First-principles data

With r²SCAN, we obtain for Zr2GaSb [P2_1/m, No. 11] an average net Bader charge per Zr atom of 1.27 e, an average net Bader charge per Ga atom of -1.11 e and an average net Bader charge per Sb atom of -1.44 e. With r²SCAN+rVV10, we obtain for Cs5AgBr4 [I4/mmm] an average net Bader charge per Cs atom of 0.81 e, an average net Bader charge per Ag atom of -0.70 e and an average net Bader charge per Br atom of -0.84 e. Calculations on MgIrCu [Imma, No. 74] with r²SCAN yield an average net Bader charge per Mg atom of 1.62 e, an average net Bader charge per Ir atom of -1.47 e and an average net Bader charge per Cu atom of -0.15 e. With r²SCAN, we obtain for Y5RuSn2 [Pnma] an average net Bader charge per Y atom of 1.44 e, an average net Bader charge per Ru atom of -2.78 e and an average net Bader charge per Sn atom of -2.21 e. With r²SCAN, we obtain for Ca3Ni2In2 [Pbcm] an average net Bader charge per Ca atom of 1.32 e, an average net Bader charge per Ni atom of -0.98 e and an average net Bader charge per In atom of -0.99 e. Calculations on RbThSe2F [P21/m] with r²SCAN+rVV10 yield an average net Bader charge per Rb atom of 0.85 e, an average net Bader charge per Th atom of 2.39 e, an average net Bader charge per Se atom of -1.23 e and an average net Bader charge per F atom of -0.79 e. Calculations on RbTlCl2 [P4/mmm, No. 123] with r²SCAN+rVV10 yield an average net Bader charge per Rb atom of 0.84 e, an average net Bader charge per Tl atom of 0.72 e and an average net Bader charge per Cl atom of -0.78 e. Calculations on 4H-tin(IV) selenide with r²SCAN+rVV10 yield an average net Bader charge per Sn atom of 1.37 e and an average net Bader charge per Se atom of -0.68 e.